With DFT-PBEsol, we obtain for Cs2Te in Fm-3m a volume of the conventional unit cell (12 atoms) of 679.0 Å³.

Calculations on K2GaAsI6 in R3 with r2SCAN+rVV10 yield a volume of the conventional unit cell (hexagonal axes, Z = 3) of 1167 Å³ and a volume per atom of 38.89 Å³.

Calculations on Zr2ZnAl in Amm2 with MACE-MPA-0 (machine-learned potential) yield a volume of the conventional unit cell of 153.1 Å³, a number of formula units Z of 2 and a volume per atom of 19.13 Å³.

With r2SCAN+D3(BJ), we obtain for CaLuSi2 in Amm2 a volume of the conventional unit cell (8 atoms) of 168.9 Å³.

With DFT-HSE06, we obtain for Ca3Mg in P-6m2 a volume of the conventional unit cell (4 atoms) of 157.1 Å³.

Calculations on Sn2Zr2O in P4/mmm with SevenNet-0 (machine-learned potential) yield a volume of the conventional unit cell (Z = 1) of 95.98 Å³.

With MACE-MPA-0 (machine-learned potential), we obtain for LaLu3S8 in P1 a volume of the conventional unit cell of 275.7 Å³ and a number of atoms in the cell of 12.

Calculations on TiTaWRh in F-43m with DFT-r2SCAN yield a volume of the conventional unit cell of 251.8 Å³ and a number of formula units Z of 4.

Calculations on HfZrGe2O8 in I-4m2 with DFT-PBEsol yield a volume of the conventional unit cell of 280.0 Å³ and a number of formula units Z of 2.

Calculations on NiFe5 in P2/m with PET-OMat-S (machine-learned potential) yield a volume of the conventional unit cell of 69.58 Å³ and a number of formula units Z of 1.

With r2SCAN+D3(BJ)-ATM, we obtain for TaNbO5 in P1 a volume of the conventional unit cell (21 atoms) of 267.8 Å³.

With DFT-PBEsol, we obtain for MnP-type CrP a volume of the conventional unit cell of 93.81 Å³ and a number of formula units Z of 4.

Calculations on BiAlO3 in R-3 with DFT-PBE yield a volume of the conventional unit cell (hexagonal axes) of 480.5 Å³ and a number of atoms in the cell of 30.

With DFT-r2SCAN, we obtain for CmHTe in P-6m2 a volume of the conventional unit cell (3 atoms) of 62.04 Å³.

With DFT-PBE, we obtain for PbVH8 in Amm2 (remark: not the ground state) a volume of the conventional unit cell of 189.0 Å³, a number of formula units Z of 2 and a volume per atom of 9.450 Å³.

With DFT-r2SCAN, we obtain for La2Zr2O5SeS in I4mm a volume of the conventional unit cell (22 atoms) of 405.5 Å³.

Calculations on SrCo2P4 in I4/mmm with DFT-r2SCAN yield a volume of the conventional unit cell (Z = 2) of 229.8 Å³.

With PET-OMat-S (machine-learned potential), we obtain for Y3Rh2Au in P4/mmm a volume of the conventional unit cell of 127.4 Å³ and a number of formula units Z of 1.

With SevenNet-l3i5 (machine-learned potential), we obtain for Ti2NbMoCo4Al4 in Cm a volume of the conventional unit cell (24 atoms) of 329.7 Å³.

Calculations on ZnHgIn2F10 in P-1 with DFT-r2SCAN yield a volume of the conventional unit cell of 202.4 Å³ and a number of formula units Z of 1.

With LAK, we obtain for NaBaCdBi in F-43m a volume of the conventional unit cell of 583.9 Å³, a number of atoms in the cell of 16 and a volume per atom of 36.49 Å³.

Calculations on Ni(NH3)2I2 in Cm with r2SCAN+rVV10 yield a volume of the conventional unit cell of 322.3 Å³, a number of atoms in the cell of 22 and a volume per atom of 14.65 Å³.

With DFT-PBE, we obtain for WPd in P4/mmm a volume of the conventional unit cell (Z = 1) of 30.83 Å³.

With DFT-HSE06, we obtain for SnPb5C2 in I-4 a volume of the conventional unit cell (16 atoms) of 436.4 Å³ and a volume per atom of 27.27 Å³.

Calculations on colquiriite LiCaAlF6 with vdW-DF2 yield a volume of the conventional unit cell (Z = 2) of 219.2 Å³.

Calculations on CsK2TeH in P4/mmm with PET-OMat-S (machine-learned potential) yield a volume of the conventional unit cell of 178.9 Å³, a number of atoms in the cell of 5 and a volume per atom of 35.79 Å³.

Calculations on Sc2Zn2Si in C2/m with DFT-r2SCAN yield a volume of the conventional unit cell of 170.1 Å³, a number of atoms in the cell of 10 and a volume per atom of 17.01 Å³.

Calculations on Ba2Cd3Bi4 in Cmce with r2SCAN+rVV10 yield a volume of the conventional unit cell (Z = 4) of 1133 Å³.

Calculations on Ga8P4As3Sb in P3m1 with HISS+SOC yield a volume of the conventional unit cell of 349.7 Å³ and a number of formula units Z of 1.

With DFT-r2SCAN, we obtain for Ti4Mn5NiSi2 in Amm2 a volume of the conventional unit cell (Z = 2) of 324.7 Å³.

Calculations on Sc4YN5 in Immm with DFT-PBEsol yield a volume of the conventional unit cell (20 atoms) of 236.0 Å³.

With DFT-r2SCAN, we obtain for Sc3Cu2Zn7 in R-3m a volume of the conventional unit cell (hexagonal axes, Z = 3) of 562.7 Å³.